formula; symmetry; theory; net magnetic moment excluding 4f moments [μB per formula unit]
monoclinic Pr4CoBr5; C2/m; r²SCAN+rVV10; 0.00
HoIr; Pm-3m; r2SCAN; 0.00
Ba3TmRu2O9; P63/mmc; r2SCAN; 0.00